DFT results

When AgNi$_{2}$VS$_{4}$ (space group P-42m) is calculated with MACE-MPA-0 (machine-learned potential), the compression modulus is 28 GPa.
We ran r2SCAN+U on Mg$_{3}$Ni$_{3}$MnO$_{8}$ (space group R-3m) and found that its rms displacement of O along c at 298 K is 0.065 Å and its u$_{rms}$,⊥c(O, 298 K) is 0.065 Å.
When monolayer Mo$_{0.75}$W$_{0.25}$Te$_{2}$ stacked on monolayer PtS$_{2}$ is calculated with r2SCAN+rVV10 with HSE06 band edges, the CBO (Mo$_{0.75}$W$_{0.25}$Te$_{2}$ relative to PtS$_{2}$) is 0.495 eV.
When Sr2Ir2CuSi3 (space group Amm2) is calculated with r2SCAN, the reflectance at 450 nm is 41 %, the reflectance at 550 nm is 49 %, the reflectance at 633 nm is 51 % and the reflectance at 650 nm is 51 %.
When fcc metallic silver is calculated with r2SCAN, the mass per unit volume is 10.36 g/cc, the cohesive energy E$_{c}$ is 2.87 eV atom⁻¹ and the electronic density of states at the Fermi level N(E$_{F}$) is 0.259 per eV per atom. As measured, it has a density of 10524 kg/m³, or 10.524 g/cm³ (293 K, purest) and a cohesive energy of 284.9 kJ/mol (enthalpy of atomisation).
We ran r2SCAN on BaIn$_{2}$Al (space group Cmcm) and found that its E$_{form}$ is -0.39 eV atom⁻¹.
We ran HSE06 on BaV2P2 (space group I4/mmm) and found that its wavenumber of the lowest-lying optical phonon at the Brillouin zone centre (negative if imaginary) is 104.8 1/cm.
When a substitutional Rh impurity at the Mg site in a-Al$_{2}$MgO$_{4}$ (average over sites) is calculated with HSE06 (remark: this method failed its lab check; a learned potential made the glass), the charge-state transition level (+2/+1) referenced to the VBM is 0.67 eV, the charge-state transition level (+2/+1) under the CBM is 4.51 eV, the charge-state transition level (+1/0) referenced to the VBM is 2.46 eV, the charge-state transition level (+1/0) under the CBM is 2.72 eV, the charge-state transition level (0/-1) referenced to the VBM is 3.79 eV and the charge-state transition level (0/-1) under the CBM is 1.38 eV.